DFT results

r²SCAN gives MgZn2-type SmRe2 a reflectance (450 nm) of 56 %, a reflectance (550 nm) of 62 %, a reflectance (633 nm) of 63 % and a reflectance (650 nm) of 63 %. HSE06 predicts that a Sr monovacancy in a-Sr20Ti20O60 (remark: this method missed its lab check; a learned potential made the glass) has a standard deviation over sites of the vertical level above valence band (charge -1 to -2) of 0.09 eV.